DFT results

Compound & Symmetry & Theory & Result \\
\hline
TaRh3 & R-3m & HISS & cell volume (hexagonal axes) 169.5 Å³; number of atoms in the cell 12 \\
Y6Fe3Ni & Cm & r2SCAN & conventional cell volume (Z = 2) 476.8 Å³ \\
Au$_3$Nd$_2$LaBa & Cmcm & r2SCAN & cell volume V 890.7 Å³; number of formula units Z 4 \\
AlPd$_2$Pt & I4/mcm & PBEsol & cell volume V (16 atoms) 229.2 Å³; volume per atom 14.32 Å³ \\
YCaSi$_2$ & Amm2 & r2SCAN & unit-cell volume (Z = 2) 179.9 Å³ \\
cubic aluminum phosphide & - & PBEsol & unit cell volume 163.5 Å³; number of formula units Z 4 \\
MoMnCsCl$_6$ & P312 & r2SCAN+U+rVV10 & volume of the unit cell (Z = 1) 282.6 Å³; volume per atom 31.40 Å³ \\
Zn$_2$Zr$_3$Hf$_3$O$_2$ & Cm & r2SCAN & unit-cell volume 331.0 Å³; number of formula units Z 2 \\
ZrHfSiP & P-6m2 & HISS & cell volume V (Z = 2) 151.3 Å³ \\
Ga$_6$CoLa & P4/mmm & r2SCAN & unit cell volume 143.2 Å³; number of formula units Z 1 \\
Sr$_2$BaS$_3$ & Immm & r2SCAN & cell volume V 373.9 Å³; number of formula units Z 2 \\
InAl$_2$GaCo$_3$ & C2/m & PBEsol & conventional cell volume 191.7 Å³; number of atoms in the cell 14; volume per atom 13.69 Å³ \\